Computed values

Co2Fe3 (space group C2/m), +1.2% biaxial strain in the (001) plane; r2SCAN; computed Eg: 0.00 eV
rhombohedral K2Ca(TeO3)2 (space group R-3m, No. 166); HSE06; computed Eg: 4.89 eV
Y8Pt3Se4S (space group R-3m); r2SCAN; lightness (L*): 54; a*: 0.00; b* value: -5; CIELAB chroma C*: 5
rhombohedral LaNiCuAl (space group R3m, No. 160); r2SCAN; interband ε2 at 0.5 eV: 53; interband ε2 at 0.75 eV: 38; interband ε2 at 1 eV: 29; interband ε2 at 1.25 eV: 25; interband ε2 at 1.5 eV: 25; interband ε2 at 2 eV: 14
orthorhombic Hf2Zr4Si3 (space group Amm2, No. 38); rev-vdW-DF2; electronic density of states near the Fermi level (within about 0.4 eV): 0.698 states/eV per atom
trigonal YAl2Si2 (space group P-3m1, No. 164); r2SCAN; 4d-projected electron count per Y site in the occupied bands: 2.2; yttrium 4d band centre (filled states only, Fermi level at zero): -3.04 eV; 3p-projected electron count per Al site in the occupied bands: 1.9; aluminum 3p band centre (filled states only, Fermi level at zero): -5.07 eV; 3p-projected electron count per Si site in the occupied bands: 3.2; silicon 3p band centre (filled states only, Fermi level at zero): -3.59 eV
cubic NbCo4Au (space group F-43m, No. 216); r2SCAN; ρ: 11.3 g cm⁻³
KAuO (space group I4/mmm); r2SCAN; 3p-projected electron count per K site in the occupied bands: 6.0; potassium 3p band centre (filled states only, valence band top at zero): -13.15 eV; 5d-projected electron count per Au site in the occupied bands: 9.4; gold 5d band centre (filled states only, valence band top at zero): -3.05 eV; 2p-projected electron count per O site in the occupied bands: 5.1; oxygen 2p band centre (filled states only, valence band top at zero): -3.07 eV